Simulation summary

With PBE0, we obtain for a Sr$_{Zr}$-Si$_{Zr}$ pair in monoclinic ZrO$_2$ (space group P2$_1$/c) (remark: a level of Si_Zr–Sr_Zr may be missing) a binding energy (positive if they attract) (Si_Zr(0) + Sr_Zr(-2) → Si_Zr–Sr_Zr(-2)) of 0.88 eV.

With DFT (r2SCAN), we obtain for Sr on Hf's site next to Ti on Hf's site in HfO2 (space group Pca21) (remark: the host may rearrange around Sr_Hf–Ti_Hf(0)) a binding energy (positive if they attract) (Sr_Hf(0) + Ti_Hf(0) → Sr_Hf–Ti_Hf(0)) of 0.70 eV.

Calculations on a Cl$_{i}$-Sn$_{Si}$ pair in c-Si with hybrid DFT (HSE06) yield a binding energy (positive if they attract) (Fermi level at the conduction band's bottom) of -0.12 eV and a binding energy (positive if they attract) (between neutral defects) of -0.12 eV.